First-principles data

We ran r2SCAN meta-GGA on InZn₂Rh₄V (space group P4/mmm) and found that its compression modulus is 204 GPa.

We ran DFT-LDA on CdZnCu₄O₈ (space group F-43m) (remark: doubtful) and found that its cell volume per atom is 10 Å³ per atom.